{"formula": "HfVFe4", "sg": "F-43m", "xc": "r2SCAN", "magnetization M [μB/atom]": 1.06}
{"formula": "Nb6InSn", "sg": "Pm-3", "xc": "PBEsol", "magnetization M [μB/atom]": 0.00}
{"formula": "L12 CrPd3", "case": "+6.75% shear strain between [110] and [001]", "xc": "mBEEF", "remark": "not the ground state", "magnetization M [μB/atom]": 0.80}
{"formula": "LaNiAs2", "sg": "I-4m2", "xc": "r2SCAN", "magnetization M [μB/atom]": 0.00}
{"formula": "Nb2Se3", "sg": "P3m1", "xc": "r²SCAN+rVV10", "magnetization M [μB/atom]": 0.03}
{"formula": "La2Fe2Al2C", "sg": "C2/m", "xc": "r2SCAN", "magnetization M [μB/atom]": 0.00}
{"formula": "C28H32MnN10O8", "sg": "P-1", "xc": "r²SCAN+rVV10", "magnetization M [μB/atom]": 0.06}
{"formula": "Sc7Pt2Te2", "sg": "Imm2", "xc": "r2SCAN", "magnetization M [μB/atom]": 0.07}
{"formula": "K4FeTe3", "sg": "C2/m", "xc": "r2SCAN", "magnetization M [μB/atom]": 0.00}
{"formula": "1T-hafnium diselenide", "xc": "r²SCAN+rVV10", "magnetization M [μB/atom]": 0.00}
{"formula": "HgFe", "sg": "P4/mmm", "xc": "GAM", "remark": "not the ground state; doubtful", "magnetization M [μB/atom]": 0.00}
{"formula": "M23C6-type Mo2Cr21C6", "xc": "r2SCAN", "magnetization M [μB/atom]": 0.04}
{"formula": "CsRbAuF6", "sg": "Cm", "xc": "r2SCAN", "magnetization M [μB/atom]": 0.00}
{"formula": "La2BN3", "sg": "C2/m", "xc": "PBEsol", "magnetization M [μB/atom]": 0.00}
{"formula": "Hf2CoCuSn2", "sg": "P3m1", "xc": "r2SCAN", "magnetization M [μB/atom]": 0.00}
{"formula": "NiGeS3", "sg": "P-31m", "xc": "HSE06", "magnetization M [μB/atom]": 0.20}
{"formula": "NaCuCd2F8", "sg": "Cmmm", "xc": "r2SCAN", "magnetization M [μB/atom]": 0.00}
{"formula": "Hf2Ta2C2AsP", "sg": "Pm", "xc": "r2SCAN", "magnetization M [μB/atom]": 0.00}
{"formula": "BaSe2", "sg": "I4/mcm", "xc": "r²SCAN+rVV10", "magnetization M [μB/atom]": 0.00}
{"formula": "Ge5OSe4", "sg": "P-3", "xc": "r2SCAN", "magnetization M [μB/atom]": 0.00}
{"formula": "La3NiPt8", "sg": "Cm", "xc": "r2SCAN", "magnetization M [μB/atom]": 0.00}
{"formula": "La2TiPt4Sn3", "sg": "P-4m2", "xc": "r2SCAN", "magnetization M [μB/atom]": 0.00}
{"formula": "AgAl3As2Te2", "sg": "P-4m2", "xc": "r2SCAN", "magnetization M [μB/atom]": 0.00}
{"formula": "LaAuO3", "sg": "Pbcm", "xc": "PBEsol", "magnetization M [μB/atom]": 0.00}
{"formula": "NaWCl6", "sg": "C2/c", "xc": "r²SCAN+U+rVV10", "magnetization M [μB/atom]": 0.00}
{"formula": "Ho8Os6Ir18B5", "sg": "Pm-3m", "xc": "r2SCAN", "remark": "4f moments left out", "magnetization M [μB/atom]": 0.00}
{"formula": "γ-Ti3O5", "sg": "C2/c", "xc": "r²SCAN+U", "remark": "the magnetic order is undecided", "magnetization M [μB/atom]": 0.25}
{"formula": "layered LiVO2", "sg": "R-3m", "xc": "r²SCANh", "remark": "in its own antiferromagnetic order", "magnetization M [μB/atom]": 0.00}
{"formula": "K2MnAgH6", "sg": "Fm-3m", "xc": "r2SCAN", "magnetization M [μB/atom]": 0.40}
{"formula": "Li3LuCl6", "sg": "C2", "xc": "r2SCAN", "magnetization M [μB/atom]": 0.00}
{"formula": "BaCo2Ga3", "sg": "Cmcm", "xc": "r2SCAN", "magnetization M [μB/atom]": 0.00}
{"formula": "Rb3YNp2Se6", "sg": "C2/m", "xc": "r²SCAN+rVV10", "magnetization M [μB/atom]": 0.67}